First-principles data

r²SCAN gives K6AlO3 (space group C2/m, #12) a total spin moment of 0.00 μB/formula unit.
r²SCAN gives Pr2MgAg3Au4 (space group R-3m, #166) (remark: 4f moments left out) a total spin moment per formula unit of 0.00 μB.